Calculated properties

Crystal, Functional, Remark, Result
NbN(100)–1L MoSSe (Se side down) interface, r2SCAN+rVV10, -, unrelaxed work of separation W_sep 0.931 J m-2; sheet-to-surface distance 2.881 Å; work function Φ of the contact 3.186 eV; vacuum level change (sheet-covered minus bare surface) 1.535 eV
Zr(0001)–1L GeS interface, r2SCAN+rVV10, the sheet didn't stay whole, unrelaxed work of separation W_sep 5.17 J m-2; work function Φ of the contact 4.34 eV; vacuum level change (sheet-covered minus bare surface) 0.333 eV
IrO2(110)–1L GaSe interface, r2SCAN+rVV10, -, unrelaxed work of separation W_sep 0.416 J m-2; sheet-to-surface distance 2.295 Å; work function Φ of the contact 6.109 eV; vacuum level change (sheet-covered minus bare surface) -0.479 eV
monolayer WSSe (Se side down) on Pb(111), r2SCAN+rVV10, -, unrelaxed work of separation W_sep 0.384 J m-2; sheet-to-surface distance 3.459 Å; work function Φ of the contact 3.859 eV; vacuum level change (sheet-covered minus bare surface) 0.906 eV
Hf(0001)–1L ZrNCl interface, r2SCAN+rVV10, the sheet didn't stay whole, unrelaxed work of separation W_sep 1.12 J m-2; sheet-to-surface distance 2.53 Å; work function Φ of the contact 4.57 eV; vacuum level change (sheet-covered minus bare surface) -0.160 eV
monolayer MoSi2N4 on Cr(100), r2SCAN+rVV10, -, unrelaxed work of separation W_sep 1.268 J m-2; sheet-to-surface distance 2.197 Å; work function Φ of the contact 4.119 eV; vacuum level change (sheet-covered minus bare surface) -0.663 eV
HfN(100)–1L Bi2Se3 interface, r2SCAN+rVV10, the sheet didn't stay whole, unrelaxed work of separation W_sep 2.39 J m-2; sheet-to-surface distance 2.72 Å; work function Φ of the contact 2.27 eV; vacuum level change (sheet-covered minus bare surface) 2.32 eV
NbC(100)–1L MoSSe (S side down) interface, r2SCAN+rVV10, -, unrelaxed work of separation W_sep 0.788 J m-2; sheet-to-surface distance 2.909 Å; work function Φ of the contact 3.754 eV; vacuum level change (sheet-covered minus bare surface) 0.121 eV
IrO2(110)–1L ZrSe2 interface, r2SCAN+rVV10, -, unrelaxed work of separation W_sep 0.412 J m-2; sheet-to-surface distance 2.21 Å; work function Φ of the contact 5.98 eV; vacuum level change (sheet-covered minus bare surface) -0.378 eV
Rh(111)–1L PbI2 interface, r2SCAN+rVV10, -, unrelaxed work of separation W_sep 0.686 J m-2; sheet-to-surface distance 2.762 Å; work function Φ of the contact 5.298 eV; vacuum level change (sheet-covered minus bare surface) -1.005 eV
monolayer PtSe2 on Cu(111), r2SCAN+rVV10, -, unrelaxed work of separation W_sep 1.21 J m-2; sheet-to-surface distance 2.31 Å; work function Φ of the contact 5.07 eV; vacuum level change (sheet-covered minus bare surface) -0.211 eV
Ti2CCl2–1L MoTe2 interface, r2SCAN+rVV10, -, unrelaxed work of separation W_sep 0.272 J m-2; sheet-to-surface distance 3.62 Å; work function Φ of the contact 4.48 eV; vacuum level change (sheet-covered minus bare surface) 0.0752 eV
Au(111)–1L WSi2N4 interface, r2SCAN+rVV10, -, unrelaxed work of separation W_sep 0.490 J m-2; sheet-to-surface distance 3.181 Å; work function Φ of the contact 5.314 eV; vacuum level change (sheet-covered minus bare surface) -1.007 eV
monolayer SnS2 on CuZn(110), r2SCAN+rVV10, the sheet didn't stay whole, unrelaxed work of separation W_sep 4.685 J m-2; sheet-to-surface distance 1.732 Å; work function Φ of the contact 4.861 eV; vacuum level change (sheet-covered minus bare surface) 1.044 eV
monolayer MoSe2 on Os(10-10), r2SCAN+rVV10, -, unrelaxed work of separation W_sep 1.44 J m-2; sheet-to-surface distance 2.35 Å; work function Φ of the contact 5.17 eV; vacuum level change (sheet-covered minus bare surface) -0.586 eV
TiC(100)–1L ZrNCl interface, r2SCAN+rVV10, -, unrelaxed work of separation W_sep 0.368 J m-2; sheet-to-surface distance 3.12 Å; work function Φ of the contact 4.65 eV; vacuum level change (sheet-covered minus bare surface) 0.106 eV
monolayer WSi2N4 on TaS2, r2SCAN+rVV10, -, unrelaxed work of separation W_sep 0.335 J m-2; sheet-to-surface distance 3.309 Å; work function Φ of the contact 6.123 eV; vacuum level change (sheet-covered minus bare surface) -0.916 eV
NbS2–1L ZrS2 interface, r2SCAN+rVV10, -, unrelaxed work of separation W_sep 0.259 J m-2; sheet-to-surface distance 3.24 Å; work function Φ of the contact 6.29 eV; vacuum level change (sheet-covered minus bare surface) -0.0967 eV
Mg(10-10)–1L WSSe (Se side down) interface, r2SCAN+rVV10, -, unrelaxed work of separation W_sep 0.446 J m-2; sheet-to-surface distance 2.77 Å; work function Φ of the contact 3.71 eV; vacuum level change (sheet-covered minus bare surface) 0.923 eV
monolayer MoS2 on Ni(100), r2SCAN+rVV10, -, unrelaxed work of separation W_sep 1.91 J m-2; sheet-to-surface distance 1.95 Å; work function Φ of the contact 5.06 eV; vacuum level change (sheet-covered minus bare surface) -0.112 eV
monolayer PtSe2 on RuO2(110), r2SCAN+rVV10, -, unrelaxed work of separation W_sep 0.453 J m-2; sheet-to-surface distance 2.20 Å; work function Φ of the contact 5.46 eV; vacuum level change (sheet-covered minus bare surface) -0.178 eV
W(100)–1L ZrNCl interface, r2SCAN+rVV10, -, unrelaxed work of separation W_sep 1.247 J m-2; sheet-to-surface distance 2.469 Å; work function Φ of the contact 4.225 eV; vacuum level change (sheet-covered minus bare surface) 0.260 eV
monolayer h-BN on VSe2, r2SCAN+rVV10, -, unrelaxed work of separation W_sep 0.283 J m-2; sheet-to-surface distance 3.47 Å; work function Φ of the contact 5.226 eV; vacuum level change (sheet-covered minus bare surface) -0.179 eV
monolayer MoSe2 on Re(10-10), r2SCAN+rVV10, -, unrelaxed work of separation W_sep 1.504 J m-2; sheet-to-surface distance 2.38 Å; work function Φ of the contact 4.853 eV; vacuum level change (sheet-covered minus bare surface) -0.361 eV